[DFT-r2SCAN] ZnCrTeO6 (P-31c): hole mass (in the ab plane) = 3.7 m_e, hole mass (along c) = 4.3 m_e
[DFT-PBEsol] Hf2Nb2N3 (Imm2), on the lattice of Hf2W2N3: resistivity at 300 K = 33.5 μΩ cm
[DD-RSH-CAM] orthorhombic barium aluminate (BaAl₂O₄) (Ama2, no. 40), (001) biaxial strain, ε = +1%: calculated band gap = 7.76 eV [experiment: unstrained BaAl2O4 (P63): band gap = 5.8 eV (approximate)]
[HSE06, of the electrons alone, at long wavelengths] orthorhombic CdLuCsTe₃ (Cmcm, no. 63): birefringence = 0.411, refractive index = 2.383